Simulation summary

Within r2SCAN, RhRu2O6 (rhodium ruthenium oxide) (P321) is found to have a unit-cell volume (27 atoms) of 278.1 Å³. Within PBEsol, NiCoS2 (nickel cobalt sulfide) (R-3m) is found to have a unit-cell volume (hexagonal axes) of 175.5 Å³ and a number of formula units Z of 3. Within PBEsol, MgCdHg2S4 (magnesium cadmium mercury sulfide) (I-42m) is found to have a volume of the unit cell of 390.9 Å³, a number of formula units Z of 2 and a volume per atom of 24.43 Å³. Within r2SCAN-L, NiAs-type AlAs (P63/mmc) is found to have a unit cell volume (4 atoms) of 72.50 Å³ and a volume per atom of 18.13 Å³. Cu3AuS2 (R-3m) was studied in HSE06, where its volume of the unit cell (hexagonal axes, 18 atoms) equals 388.4 Å³ and its volume per atom equals 21.58 Å³. HfTi4Ir (C2/m) was studied in r2SCAN, where its unit cell volume equals 205.3 Å³ and its number of formula units Z equals 2. CaMgC3 (Pmn21) was studied in PBEsol, where its unit cell volume equals 143.6 Å³ and its number of formula units Z equals 2. TaVAl intermetallic (Imma) was studied in SevenNet-0 (machine-learned potential) (remark: doubtful: it relaxed to a cell whose proportions differ from the given one's by over 8%), where its unit cell volume (12 atoms) equals 187.4 Å³. Within PET-OMat-S+D3(BJ) (machine-learned potential), CaFeOTe (P21/m) is found to have a cell volume V (Z = 2) of 163.3 Å³. Within r2SCAN+U+rVV10, RbCrI3 (rubidium chromium iodide) (P-1) is found to have a volume of the conventional unit cell of 401.6 Å³, a number of atoms in the cell of 10 and a volume per atom of 40.16 Å³. W2Co8NiGa intermetallic (P3m1) was studied in MACE-MPA-0 (machine-learned potential), where its unit cell volume equals 142.1 Å³ and its number of formula units Z equals 1. Within MACE-MPA-0 (machine-learned potential), Cd3Mg3SSeTe4 (Cm) is found to have a unit-cell volume of 780.0 Å³, a number of formula units Z of 2 and a volume per atom of 32.50 Å³. Within PBEsol, fluorite-type Al2Pt is found to have a unit cell volume of 205.9 Å³ and a number of atoms in the cell of 12. LaPo (Fm-3m) was studied in r2SCAN+rVV10, where its conventional cell volume (8 atoms) equals 288.7 Å³ and its volume per atom equals 36.09 Å³. Within PBE, Fe21Pb2Ge6 (iron lead germanide) (Fm-3m) is found to have a unit cell volume (116 atoms) of 1619 Å³. Within PBE+D3(BJ), SSeSi (P3m1) is found to have a cell volume of 57.90 Å³ and a number of formula units Z of 1.